DFT results

crystal  space group  functional  remark  result
AgAuLa  No. 107  r2SCAN  -  volume of the conventional unit cell (6 atoms) 144.1 Å³
WZ aluminum arsenide  -  PBE  -  volume of the conventional unit cell (4 atoms) 94.37 Å³; volume per atom 23.59 Å³
NbO4Ti  No. 65  LDA  -  volume of the conventional unit cell (12 atoms) 128.6 Å³
vanadium digermanide (VGe2)  No. 180  PBEsol  -  volume of the conventional unit cell 128.6 Å³; number of atoms in the cell 9
wurtzite cadmium selenide  No. 186  revTPSS  -  volume of the conventional unit cell 116.5 Å³; number of formula units Z 2
CsInTe2  No. 15  HSE06  -  volume of the conventional unit cell 2862 Å³; number of atoms in the cell 64
lead metagermanate (PbGeO3)  No. 221  vdW-DF  -  volume of the conventional unit cell (Z = 1) 63.30 Å³
GdOs2Si2  No. 139  PET-OMat-S (machine-learned potential)  -  volume of the conventional unit cell 171.0 Å³; number of formula units Z 2
Cl6GeRbSc  No. 149  PET-OMat-S (machine-learned potential)  -  volume of the conventional unit cell (Z = 1) 292.8 Å³; volume per atom 32.53 Å³
AlGa3Ni3Pd  No. 146  r2SCAN  -  volume of the conventional unit cell (hexagonal axes) 307.9 Å³; number of formula units Z 3
AuCoFe3Ti  No. 160  r2SCAN  doubtful  volume of the conventional unit cell (hexagonal axes) 238.3 Å³; number of formula units Z 3; volume per atom 13.24 Å³
CrF6Rb2  No. 12  r²SCAN+rVV10  -  volume of the conventional unit cell 271.3 Å³; number of formula units Z 2
Re47Zr  No. 189  r2SCAN  -  volume of the conventional unit cell (Z = 1) 713.3 Å³
silicon phosphide (SiP)  No. 164  rev-vdW-DF2  -  volume of the conventional unit cell (Z = 2) 82.31 Å³; volume per atom 20.58 Å³
CoRuSc4  No. 97  HSE03  -  volume of the conventional unit cell (Z = 2) 230.7 Å³; volume per atom 19.23 Å³
CrSi  P213  HSEsol  -  volume of the conventional unit cell 98.16 Å³; number of atoms in the cell 8; volume per atom 12.27 Å³